Computed values

Calculations on Li2AgAsS4 in I-42m, no. 121 with PBEsol yield a unit-cell volume (Z = 2) of 324.8 Å³ and a volume per atom of 20.30 Å³.
With r²SCAN, we obtain for VSi in P213 a unit cell volume of 104.6 Å³ and a number of atoms in the cell of 8.
With r²SCAN, we obtain for La2MgGa3Al4 in P-4m2 a cell volume of 211.2 Å³ and a number of atoms in the cell of 10.
With r2SCAN+rVV10, we obtain for BeAlAsTe in Pmn2_1, no. 31 a cell volume of 361.1 Å³ and a number of formula units Z of 4.
With r2SCAN+rVV10, we obtain for Cs2PaF6 in Cmcm, no. 63 a unit cell volume of 700.2 Å³ and a number of atoms in the cell of 36.
With r²SCAN, we obtain for Ta29AsN50 in Amm2, no. 38 a unit cell volume of 2042 Å³ and a number of formula units Z of 2.
With PBEsol, we obtain for Hf3FeNi2 in P4/mmm a volume of the unit cell (6 atoms) of 91.16 Å³.
Calculations on Hf2Ni in I4/mcm, no. 140 with r²SCAN yield a cell volume (Z = 4) of 212.7 Å³.
With r²SCAN, we obtain for Li2Pd3B in P4_332, no. 212 a cell volume (24 atoms) of 310.6 Å³.
Calculations on MoZnGa2Al12Sb16 in I-42m, no. 121 with r2SCAN+rVV10 yield a conventional cell volume of 1862 Å³ and a number of atoms in the cell of 64.
Calculations on zirconium tritelluride in P2_1/m, no. 11 with r2SCAN+rVV10 yield a unit cell volume (8 atoms) of 237.1 Å³.
With TPSS, we obtain for L10 NiFe a unit cell volume of 21.91 Å³ and a number of atoms in the cell of 2.